First-principles data

We ran DFT (r2SCAN) on orthorhombic Mo2ErKO8 [Pbcn, no. 60] and found that its modulus of elasticity in shear is 18.5 GPa, its elastic modulus (E) is 47.5 GPa, its transverse contraction ratio is 0.29, its mass per unit volume is 4.76 g/cm3, its bulk modulus −V(∂P/∂V) is 32.8 GPa and its A_U is 1.4.

When monoclinic ordered Zr2In0.5Al0.5 [C2/m, no. 12] is calculated with DFT (r2SCAN), the absorption cross section per unit volume of a small sphere in water from 400 to 700 nm is 13 μm²/μm³ and the absorption cross section per unit volume of a small sphere in water from 700 to 1350 nm is 5.0 μm²/μm³.

We ran r²SCAN+rVV10 on monoclinic C7H5O2Cl [P21, no. 4] and found that its heat of formation is -0.3 eV/atom.

When rhombohedral Sn4As3 [R-3m, no. 166] is calculated with r²SCAN+rVV10, the Sn phonon band center is 92 cm^-1 and the As phonon band center is 130 cm^-1.

We ran DFT (r2SCAN) on orthorhombic NbSr2RbO5 [Immm, no. 71] and found that its ΔE_hull is 6 meV atom⁻¹, its cohesive energy is 5.68 eV/atom and its mass per unit volume is 4.97 g/cm3.

We ran DFT (r2SCAN) on F_i in tetragonal V5SiC2 [I4/mcm, no. 140] and found that its binding energy E_b of one inserted F atom is 0.43 eV, its volume change on inserting one F atom is 9.8 Å³ and its change in total cell magnetisation on addition of one fluorine atom is 0.00 Bohr magnetons.

When cubic MgCu3Te4 [P-43m, no. 215] is calculated with DFT (r2SCAN), the Cu 3d projected DOS at the Fermi level (states/eV per Cu atom) is 0.35, the Te 5s projected DOS at the Fermi level (states/eV per Te atom) is 0.009 and the Te 5p projected DOS at the Fermi level (states/eV per Te atom) is 0.86.

We ran DFT (r2SCAN) on orthorhombic RuCoMg2Sb2 [Ibam, no. 72] and found that its g(E_F) is 0.52 per eV per atom.

When cubic NiSrO3 is calculated with HSE12s, the computed band gap is 0.0 eV.

When hexagonal Ni7Y3B2 [P63/mmc, no. 194] is calculated with DFT (r2SCAN), the ⟨V_Bader⟩(Y) is 14.3 Å³, the ⟨V_Bader⟩(Ni) is 14.0 Å³ and the ⟨V_Bader⟩(B) is 8.2 Å³.

When rhombohedral Al4Te2SeS [R3m, no. 160] is calculated with PET-MAD-S 1.6+D3(BJ) (machine-learned potential), the min. optical phonon freq. at Γ (imag. as negative) is 21.68 cm^-1.

When orthorhombic PuHgRbSe3 [Cmcm, no. 63] is calculated with r²SCAN+rVV10, the N_v at 300 K is 1.8e+19 cm⁻³, the VB1–VB2 splitting in the spin channel of the VBM is 0.08 eV and the energy separation between the spin-up and spin-down valence-band maxima is 1.16 eV.

We ran r²SCAN+U on orthorhombic CrMnCoO4 [Imma, no. 74] and found that its m_e*[010] is 1.0 m_e, its electron effective mass along c is 1.1 m_e and its electron effective mass along a is 1.2 m_e.

When triclinic InRb3P2 [P-1, no. 2] is calculated with r²SCAN+rVV10, the mean atoms-in-molecules (AIM) charge on Rb is 0.74 e, the mean atoms-in-molecules (AIM) charge on In is 0.66 e and the mean atoms-in-molecules (AIM) charge on P is -1.44 e.

When orthorhombic Mn3Rb2Se4 [Ibam, no. 72] is calculated with r²SCAN+rVV10, the stiffness matrix element C11 is 50.1 GPa, the stiffness matrix element C12 is 19.8 GPa, the stiffness matrix element C13 is 15.1 GPa, the stiffness matrix element C22 is 50.6 GPa, the stiffness matrix element C23 is 18.8 GPa and the stiffness matrix element C33 is 45.0 GPa.

When holes in YAlSi [Cmcm] is calculated with r²SCAN with spin–orbit coupling (remark: The undoped crystal's own electrons and holes change the coefficient by 10 μV/K or more up to 10²¹ per cm³ at 300 K, up to 10²¹ at 600 K and up to 10²¹ at 900 K, and the second set's often at heavier doping and lower temperature too. Those values hang on the overlap, and on giving electrons and holes the same relaxation time. r2SCAN can close a real gap), the S (300 K, doping 1e+18 cm⁻³) is 4 μV K⁻¹, the S (300 K, doping 1e+19 cm⁻³) is 4 μV K⁻¹, the S (300 K, doping 1e+20 cm⁻³) is 4 μV K⁻¹ and the S (300 K, doping 1e+21 cm⁻³) is 3 μV K⁻¹.